Calculated properties

At the r2SCAN meta-GGA level, trigonal SrAlSi₂ [P-3m1] shows a Vzz(Sr) of 0.45 ×10²¹ V/m², a strontium electric field gradient (EFG) asymmetry parameter of 0.00, a magnitude of CQ(Sr) of 3.29 MHz, a highest Sr NQR frequency of 0.548 MHz, a Vzz(Al) of 0.68 ×10²¹ V/m² and an aluminum electric field gradient (EFG) asymmetry parameter of 0.00.
At the r2SCAN meta-GGA level, hexagonal ScCo₆Si₄ [P-6m2] shows a Vzz(Sc) of -2.24 ×10²¹ V/m², a scandium electric field gradient (EFG) asymmetry parameter of 0.00, a magnitude of CQ(Sc) of 11.9 MHz and a highest Sc NQR frequency of 2.55 MHz.
According to r2SCAN meta-GGA, orthorhombic Mn₂CoGe [Imm2] has a Vzz(Co) of -3.18 ×10²¹ V/m², a cobalt electric field gradient (EFG) asymmetry parameter of 0.61, a magnitude of CQ(Co) of 32.3 MHz, a highest Co NQR frequency of 6.65 MHz, a Vzz(Ge) of 2.60 ×10²¹ V/m² and a germanium electric field gradient (EFG) asymmetry parameter of 0.56.
At the r2SCAN+rVV10 level, monoclinic C₁₂H₁₃BrO₂ [C2] shows a Vzz(Br) of 72.8 ×10²¹ V/m², a bromine electric field gradient (EFG) asymmetry parameter of 0.13, a magnitude of CQ(Br) of 543 MHz and a highest Br NQR frequency of 272 MHz.